With PET-MAD-S 1.6+D3(BJ) (machine-learned potential), we obtain for a freestanding sheet of 1T-SnSe2 (number of layers: 3) a cleavage energy of 0.32 J/m2.

With LDA, we obtain for a freestanding sheet of TiPS3 [R-3] (number of layers: 1) (remark: doubtful: it includes the strain energy of another functional's geometry) a cleavage energy of 0.33 J/m2.

With PBE+D3(BJ), we obtain for a freestanding sheet of HfSeTe [P3m1] (number of layers: 1) a cleavage energy of 0.46 J/m2.

With PBE+D3(BJ), we obtain for a sheet of Mo2SSe3 [Pmn21] (2 layers) a cleavage energy of 0.57 J/m2.

Calculations on a freestanding sheet of NiSe [P4/nmm] (number of layers: 2) with PBE+D3(BJ) yield a cleavage energy of 0.87 J/m2.

With LDA, we obtain for a freestanding sheet of PbBr2 [P63mc] (number of layers: 1) a cleavage energy of 0.13 J/m2.

With rev-vdW-DF2, we obtain for a sheet of PtNiS2 [R3m] (2 layers) a cleavage energy of 0.59 J/m2.

With PBE+D3(BJ), we obtain for a sheet of WSTe [Pm] (1 layer) a cleavage energy of 0.52 J/m2.